Calculated properties

With r²SCAN, we obtain for La2Mg4IrAg (space group Amm2) a second-order elastic constant C44 of 17.0 GPa, a second-order elastic constant C55 of 30.9 GPa and a second-order elastic constant C66 of 47.5 GPa. Calculations on Ca2Zn15In2 (space group R-3m) with r²SCAN yield a second-order elastic constant C11 of 134 GPa, a second-order elastic constant C12 of 45.8 GPa, a second-order elastic constant C13 of 41.1 GPa, a second-order elastic constant C33 of 154 GPa, a second-order elastic constant C44 of 46.8 GPa and a second-order elastic constant C14 of -0.6 GPa. With r²SCAN, we obtain for Y2PtGa (space group P21/m) a second-order elastic constant C11 of 130 GPa, a second-order elastic constant C12 of 72.4 GPa, a second-order elastic constant C13 of 63.9 GPa, a second-order elastic constant C22 of 125 GPa, a second-order elastic constant C23 of 86.8 GPa and a second-order elastic constant C33 of 89.5 GPa. With r2SCAN+rVV10, we obtain for CaSn2S5 (space group Pmmn) (remark: elastically unstable) a second-order elastic constant C11 of 92.0 GPa, a second-order elastic constant C12 of 14.6 GPa, a second-order elastic constant C13 of 10.4 GPa, a second-order elastic constant C22 of 26.1 GPa, a second-order elastic constant C23 of 4.0 GPa and a second-order elastic constant C33 of 48.8 GPa. With r²SCAN, we obtain for Ca3Mg5Si8O24 (space group P1) a second-order elastic constant C24 of -12.9 GPa, a second-order elastic constant C25 of -1.6 GPa, a second-order elastic constant C26 of 16.2 GPa, a second-order elastic constant C34 of -15.6 GPa, a second-order elastic constant C35 of -13.9 GPa and a second-order elastic constant C36 of 1.3 GPa. Calculations on CaCo4B4 (space group P42/n) with r²SCAN yield a second-order elastic constant C16 of 13.4 GPa. With r²SCAN, we obtain for double perovskite LiNd2OsO6 a second-order elastic constant C46 of 5.8 GPa. With r²SCAN, we obtain for HZO (space group I41md) a second-order elastic constant C11 of 384 GPa, a second-order elastic constant C12 of 237 GPa, a second-order elastic constant C13 of 66.8 GPa, a second-order elastic constant C33 of 306 GPa, a second-order elastic constant C44 of 22.3 GPa and a second-order elastic constant C66 of 177 GPa. With r²SCAN, we obtain for Mn2Al5 (space group C2/m) a second-order elastic constant C11 of 154 GPa, a second-order elastic constant C12 of 57.0 GPa, a second-order elastic constant C13 of 37.9 GPa, a second-order elastic constant C22 of 177 GPa, a second-order elastic constant C23 of 40.8 GPa and a second-order elastic constant C33 of 214 GPa. Calculations on YPt7P2 (space group I4/mmm) with r²SCAN yield a second-order elastic constant C11 of 254 GPa, a second-order elastic constant C12 of 193 GPa, a second-order elastic constant C13 of 174 GPa, a second-order elastic constant C33 of 258 GPa, a second-order elastic constant C44 of 48.6 GPa and a second-order elastic constant C66 of 72.6 GPa. Calculations on Ca2PdCu4Ga3 (space group P-4m2) with r²SCAN yield a second-order elastic constant C11 of 95.9 GPa, a second-order elastic constant C12 of 64.1 GPa, a second-order elastic constant C13 of 85.9 GPa, a second-order elastic constant C33 of 111 GPa, a second-order elastic constant C44 of 25.1 GPa and a second-order elastic constant C66 of 27.7 GPa. Calculations on AuGe2 (space group C2/c) with r²SCAN yield a second-order elastic constant C44 of 25.4 GPa, a second-order elastic constant C55 of 35.8 GPa, a second-order elastic constant C66 of 7.7 GPa, a second-order elastic constant C15 of -12.9 GPa, a second-order elastic constant C25 of -27.8 GPa and a second-order elastic constant C35 of -35.4 GPa.